DFT results

compound; space group; system; lab value; method; remark; result
rhombohedral ZrS2; R-3m, No. 166; -; -; rVV10; -; lowest optical phonon at the zone centre (negative if imaginary) 137.9 cm⁻¹
monoclinic SbAsTeSe2; Cm, No. 8; -; -; LDA; doubtful: it includes the strain energy of another functional's geometry; formation energy -0.11 eV/atom
orthorhombic NiGaCrO4; Imma, No. 74; -; -; r²SCAN+U; -; "bulk over shear modulus 2.40; longitudinal sound speed 7.61 km/s; transverse sound speed 3.94 km/s; mean sound speed 4.41 km/s; Debye temperature 607 K; minimum lattice thermal conductivity 1.8 W/(m K)"
orthorhombic Ga3Al2P3Sb2; Imm2, No. 44; -; -; r²SCAN+SOC; -; hole mass (harmonic mean over directions) 0.274 m_e
tetragonal Cd4BeS5; I-4, No. 82; -; -; r2SCAN; -; "nearest neighbours (Be–S) 2.14 Å; nearest neighbours (Cd–S) 2.53 Å"
orthorhombic ZrVW; Imma, No. 74; -; -; r2SCAN; -; bulk modulus 176 GPa
tetragonal Y2InAl2; P4/mbm, No. 127; -; -; r2SCAN; -; "wavelength (dip in reflectance) 440 nm; reflectance (dip in reflectance) 48 %"
hexagonal Mg3Y3Au2Cu; P-62m, No. 189; (10-10) facet, 13.0 Å thick film; -; r2SCAN; -; density of states within about 0.2 eV of the Fermi level 0.788 states/eV per atom
rhombohedral TlZnGaO4; R3m, No. 160; temperature: 300, grain: 20, mass of: O, mass: 32.0; -; Boltzmann equation in the hybrid HSE06, with O's mass set to 32; -; "share of the lattice thermal conductivity that is tunnelling between modes at 300 K by the Boltzmann equation in HSE06, with one element's mass changed 3.00 %; share of the heat-carrying phonons' scattering that is by four-phonon collisions at 300 K by the Boltzmann equation in HSE06, with one element's mass changed 6.0 %; free path beyond which half of the heat is carried at 300 K by the Boltzmann equation in HSE06, with one element's mass changed 64.1 nm; lattice thermal conductivity along a at 300 K by the Boltzmann equation in HSE06, with one element's mass changed 11.04 W/(m K); lattice thermal conductivity along b at 300 K by the Boltzmann equation in HSE06, with one element's mass changed 11.04 W/(m K); lattice thermal conductivity along c at 300 K by the Boltzmann equation in HSE06, with one element's mass changed 7.09 W/(m K)"
rhombohedral Y8NTe3S3; R-3m, No. 166; -; -; r²SCAN+rVV10; -; "mean Bader basin volume (Y) 18.3 Å³; mean Bader basin volume (N) 18.2 Å³; mean Bader basin volume (Te) 40.9 Å³; mean Bader basin volume (S) 29.6 Å³"
orthorhombic Ti3V; Cmcm, No. 63; -; -; rev-vdW-DF2; -; calculated band gap 0.00 eV
orthorhombic Ca5Ga6O14; Cmc21, No. 36; -; -; r2SCAN; without LO-TO splitting; highest zone-center phonon frequency 786 cm-1
orthorhombic Y4C2P; Cmcm, No. 63; -; -; r2SCAN; -; "field gradient Vzz (C) 0.36 ×10²¹ V/m²; field gradient's asymmetry (C) 0.57; field gradient Vzz (P) -3.34 ×10²¹ V/m²; field gradient's asymmetry (P) 0.52"
rutile GeO2; P42/mnm, No. 136; -; a = 4.395, c = 2.859 Å (rutile), density 6.2777 g/cm³ (rutile, 298 K, X-ray density); r2SCAN; -; "lattice constant a 4.411 Å; lattice constant c 2.870 Å; density 6.223 g/cm³; mean distance to the nearest neighbour 1.877 Å; shortest distance from O to its first shell of neighbours 1.877 Å; longest distance from O to its first shell of neighbours 1.909 Å"
Pd2NiGa; Fm-3m; -; -; r2SCAN; -; "plasma frequency 4.42 eV; rms Fermi velocity 4.06 ×10⁵ m/s; resistivity times mean free path 10.8 ×10⁻¹⁶ Ω m²"
chalcopyrite-type CuPN2; -; -; -; GAM; -; volume 10.0 Å³/atom
monoclinic Ba2MgGa2As4; C2/m, No. 12; -; -; r²SCAN+rVV10; -; "rms displacement along one axis at 298 K (Ba) 0.112 Å; rms displacement along one axis at 298 K (Mg) 0.152 Å; rms displacement along one axis at 298 K (Ga) 0.105 Å; rms displacement along one axis at 298 K (As) 0.101 Å"
germanium-silicon-antimony-tellurium glass (47 at.% Ge, 13 at.% Si, 9 at.% Sb and 31 at.% Te); -; -; -; r²SCAN+rVV10; "a learned potential made the glass; this method failed its lab check; its conductivities tend to be low"; "Allen-Feldman thermal conductivity (100 K) 0.157 W/(m K); Allen-Feldman thermal conductivity (150 K) 0.168 W/(m K); Allen-Feldman thermal conductivity (200 K) 0.172 W/(m K); Allen-Feldman thermal conductivity (250 K) 0.174 W/(m K); Allen-Feldman thermal conductivity (400 K) 0.176 W/(m K); Allen-Feldman thermal conductivity (500 K) 0.177 W/(m K)"
monoclinic AgSnO(AsO4); C2/c, No. 15; Mo(As) center; -; r²SCAN with HSE06 band edges; further charges may be stable; emission width at 300 K (hole capture at charge 0) 0.58 eV
tetragonal Er2Y2Fe2NiCuC4; P-4m2, No. 115; -; -; r2SCAN; -; "density 7.18 g/cm³; energy above competing phases 25 meV/atom; states at Fermi level 0.25 per eV per atom"
monoclinic Ca2LaIrO6; P21/c, No. 14; -; -; r2SCAN; -; "elastic constant (C11) 197 GPa; elastic constant (C12) 119 GPa; elastic constant (C13) 85.3 GPa; elastic constant (C22) 216 GPa; elastic constant (C23) 67.8 GPa; elastic constant (C33) 203 GPa"
orthorhombic TiMo5IrAg; Pmm2, No. 25; -; -; HSE06; -; calculated band gap 0.00 eV
Ta2C(0001) covered by WSi2(001); -; -; -; r²SCAN+rVV10; -; "work of separation 4.97 J/m²; shortest distance across 2.41 Å; contact potential -0.41 eV"
rhombohedral ordered Hg0.5Zn0.5O; R-3m, No. 166; -; -; AFQMC on cohesion (against r²SCAN); -; correction by AFQMC to the cohesive energy -0.04 eV per atom